Crystal	Symmetry	System	Functional	Result
orthorhombic TlLaGeSe$_{4}$	Pbca	zirconium atom occupying a lanthanum lattice site ($\mathrm{Zr_{La}}$)	r²SCAN+rVV10 with HSE06 band edges	(+/0) donor level above the valence band 1.44 eV; donor ionization energy (+/0) 0.55 eV; acceptor ionization energy (0/−) 1.55 eV; (0/−) acceptor level below the conduction band 0.44 eV
cubic PtGaSi (platinum gallium silicide)	F-43m	-	DFT (r2SCAN)	Pt 5d orbital occupancy per atom 8.9; occupied Pt 5d band center relative to the Fermi level -4.50 eV; Ga 4s orbital occupancy per atom 1.1; occupied Ga 4s band center relative to the Fermi level -7.03 eV; Ga 4p orbital occupancy per atom 2.1; occupied Ga 4p band center relative to the Fermi level -4.47 eV
tetragonal SFRO	I4/m	(100) slab, outermost layer a half layer of O, subsurface a half layer of O and Sr$_{2}$FeReO$_{2}$	DFT (r2SCAN)	workfunction 3.78 eV
ScZrTi	P-3m1	-	DFT (r2SCAN)	interstitial electron count per f.u. 0.32
orthorhombic intermetallic Hf$_{2}$Cu$_{5}$Zn$_{5}$	Pmmm	-	DFT (r2SCAN)	average net Bader charge per Hf atom 1.61 e; average net Bader charge per Cu atom -0.50 e; average net Bader charge per Zn atom -0.14 e
cubic Pd$_{2}$AuSb (palladium gold antimonide)	Fm-3m	-	DFT (r2SCAN)	L* value 79; CIELAB red-green coordinate a* -5; CIELAB b* (+ yellow, − blue) -2; chroma (C*$_{ab}$) 5
LiAc4AuO8	Cmmm	-	DFT (r2SCAN)	electron DOS effective mass 3.0 m0; effective conduction band density of states (300 K) 1.3e+20 per cm³; energy of the next conduction band above the lowest one 2.98 eV; hole mass 4.5 m0; hole density-of-states effective mass 9.9 m0; effective density of states at the valence band edge at room temperature 7.8e+20 per cm³
geikielite (magnesium metatitanate)	-	(11-20)-plane biaxial strain: +3%	DFT (LDA)	strain energy 16.89 meV per atom; mean in-plane stress (negative in compression) 8.709 GPa
TiCu8	I4/mmm	-	DFT (r2SCAN)	single-crystal elastic constant C11 225 GPa; single-crystal elastic constant C12 91.9 GPa; single-crystal elastic constant C13 148 GPa; single-crystal elastic constant C33 185 GPa; single-crystal elastic constant C44 87.1 GPa; single-crystal elastic constant C66 29.0 GPa
cubic Ca$_{6}$HfS$_{8}$ (calcium hafnium sulfide)	Fm-3m	conduction-band electrons	r²SCAN with spin–orbit coupling	maximum PF/τ at room temperature 9.6 ×10¹⁰ W/(m K² s); maximum PF/τ at 600 K 28 ×10¹⁰ W/(m K² s); maximum PF/τ at 900 K 46 ×10¹⁰ W/(m K² s)
PtSnS	P213	temperature: 300	DFT (r2SCAN)	κ$_{L}$,c(300 K) from DFT (r2SCAN) + phonon BTE 12.51 W m⁻¹ K⁻¹; r2SCAN gain in phonon thermal conductivity at room temperature with all elements monoisotopic 3.4 %
trigonal HfV$_{3}$In$_{2}$C$_{2}$ (hafnium vanadium indium carbide)	P3m1	(11-20) slab, 6.1 Å slab	DFT (r2SCAN)	average nearest-neighbor distance 2.200 Å; z$_{max}$ − z$_{min}$ of the slab's atomic positions 4.980 Å; shortest interatomic distance 1.882 Å